According to r²SCAN, YAlB2O6 in R-3 has a volume of the conventional unit cell (hexagonal axes) of 291.9 Å³ and a number of atoms in the cell of 30. At the HSE06 level, CdZn6Se7 (cadmium zinc selenide) in R3m, rhombohedral shows a volume of the conventional unit cell (hexagonal axes, Z = 3) of 1006 Å³.